{"formula": "AlPd2", "sg": "P63/mmc", "xc": "r²SCAN", "DOS within ~0.2 eV of EF [states/eV per atom]": 0.266, "Hill-averaged shear modulus GH [GPa]": 45.24, "VRH-averaged elastic modulus E [GPa]": 125.0, "C11 [GPa]": 256.7, "C12 [GPa]": 192.5, "C13 [GPa]": 102.9}
{"formula": "SnInO4", "sg": "I-4m2", "case": "-3.6% biaxial strain in the (110) plane", "xc": "r²SCAN+rVV10", "DOS within ~0.2 eV of EF [states/eV per atom]": 1.064}
{"formula": "C2V2Zr", "sg": "Immm", "case": "cell parameters taken from ZrNb2C2", "xc": "r²SCAN", "DOS within ~0.2 eV of EF [states/eV per atom]": 0.448}
{"formula": "Br6MgMo", "sg": "R-3", "xc": "r²SCAN", "DOS within ~0.2 eV of EF [states/eV per atom]": 0.372, "degree of spin polarisation around EF [%]": 100, "Hill-averaged shear modulus GH [GPa]": 18.41, "VRH-averaged elastic modulus E [GPa]": 45.25, "C11 [GPa]": 47.52, "C12 [GPa]": 12.35}
{"formula": "NbCr3CN3", "sg": "P3m1", "xc": "HSE06", "DOS within ~0.2 eV of EF [states/eV per atom]": 0.223}
{"formula": "MnNi5RhTa", "sg": "Pmmm", "case": "+0.8% [010] uniaxial strain", "xc": "r²SCAN", "DOS within ~0.2 eV of EF [states/eV per atom]": 0.658, "degree of spin polarisation around EF [%]": -37.16, "highest spin moment of any atom [μ_B]": 3.824, "ΔE vs. the undeformed cell [meV atom⁻¹]": 0.675, "σ_uniaxial (tensile > 0) [GPa]": 2.107}
{"formula": "As4BeCdPb2", "sg": "I-4", "case": "-1.2% [110] uniaxial strain", "xc": "r²SCAN", "DOS within ~0.2 eV of EF [states/eV per atom]": 0.057, "ΔE vs. the undeformed cell [meV atom⁻¹]": 0.939, "σ_uniaxial (tensile > 0) [GPa]": -0.914}
{"formula": "Ti4C2PSe", "sg": "P-6m2", "xc": "HSE06", "DOS within ~0.2 eV of EF [states/eV per atom]": 0.286, "Hill-averaged shear modulus GH [GPa]": 145.8, "VRH-averaged elastic modulus E [GPa]": 350.3, "C11 [GPa]": 355.1, "C12 [GPa]": 97.60, "C13 [GPa]": 115.8}
{"formula": "RhSn", "sg": "R-3m", "xc": "PBEsol", "DOS within ~0.2 eV of EF [states/eV per atom]": 0.439, "avg. Fermi velocity vF [10⁵ m/s]": 7.188, "energy per atom referenced to the P213 structure [meV atom⁻¹]": 196.9}
{"formula": "α-molybdenum monoboride", "case": "under +1.5% shear between [110] and [001]", "xc": "vdW-DF3-opt1", "DOS within ~0.2 eV of EF [states/eV per atom]": 0.338, "ΔE vs. the undeformed cell [meV atom⁻¹]": 1.564, "τ [GPa]": 3.260}
{"formula": "CSiV3 (001)", "sg": "Pnma", "case": "5.6 Å thick film", "xc": "vdW-DF3-opt2", "DOS within ~0.2 eV of EF [states/eV per atom]": 1.077}
{"formula": "Co2LaY", "sg": "Amm2", "xc": "optB86b-vdW", "DOS within ~0.2 eV of EF [states/eV per atom]": 1.032, "avg. Fermi velocity vF [10⁵ m/s]": 1.727}
{"formula": "AgAuNi2Pb4", "sg": "P2/m", "xc": "LDA", "remark": "doubtful", "DOS within ~0.2 eV of EF [states/eV per atom]": 0.545}
{"formula": "AuLaSnZn2", "sg": "I4mm", "xc": "r²SCAN", "DOS within ~0.2 eV of EF [states/eV per atom]": 0.391}
{"formula": "In2Ir", "sg": "Fm-3m", "xc": "BLYP", "DOS within ~0.2 eV of EF [states/eV per atom]": 0.521, "avg. Fermi velocity vF [10⁵ m/s]": 7.746, "Hill-averaged shear modulus GH [GPa]": 28.28, "VRH-averaged elastic modulus E [GPa]": 76.46, "C11 [GPa]": 122.1, "C12 [GPa]": 67.86}
{"formula": "CuLaY4", "sg": "P4/mmm", "xc": "LDA", "DOS within ~0.2 eV of EF [states/eV per atom]": 1.532}
{"formula": "Al2Ir", "sg": "Fm-3m", "case": "-2% [111] uniaxial strain", "xc": "r²SCAN", "DOS within ~0.2 eV of EF [states/eV per atom]": 0.396, "avg. Fermi velocity vF [10⁵ m/s]": 8.910, "ΔE vs. the undeformed cell [meV atom⁻¹]": 3.117, "σ_uniaxial (tensile > 0) [GPa]": -2.968}
{"formula": "Co2Mo3Ni", "sg": "P-6m2", "xc": "vdW-DF-cx", "DOS within ~0.2 eV of EF [states/eV per atom]": 1.076, "degree of spin polarisation around EF [%]": -4.98, "highest spin moment of any atom [μ_B]": 0.418}
{"formula": "MoPt5 (10-10)", "sg": "P-62m", "case": "4.1 Å thick film", "xc": "r²SCAN+SOC", "DOS within ~0.2 eV of EF [states/eV per atom]": 1.541}
{"formula": "TaTe2", "sg": "P-6m2", "case": "sheet, 1 layer", "xc": "r²SCAN", "DOS within ~0.2 eV of EF [states/eV per atom]": 0.875}
{"formula": "BaSiZn", "sg": "P63/mmc", "xc": "PBEsol+U", "DOS within ~0.2 eV of EF [states/eV per atom]": 0.338}
{"formula": "AlCo3Ru3", "sg": "R3m", "case": "-2.4% [0001] uniaxial strain", "xc": "PBEsol", "remark": "not the ground state", "DOS within ~0.2 eV of EF [states/eV per atom]": 1.238, "degree of spin polarisation around EF [%]": -16.62, "highest spin moment of any atom [μ_B]": 1.528, "σ_uniaxial (tensile > 0) [GPa]": -10.78}
{"formula": "AuCaGaLa", "sg": "F-43m", "xc": "r²SCAN", "DOS within ~0.2 eV of EF [states/eV per atom]": 0.591, "avg. Fermi velocity vF [10⁵ m/s]": 5.185}
{"formula": "L12 GaPt3", "sg": "Pm-3m", "case": "under +6.75% shear between [110] and [001]", "xc": "HSE06", "DOS within ~0.2 eV of EF [states/eV per atom]": 0.445, "avg. Fermi velocity vF [10⁵ m/s]": 5.402}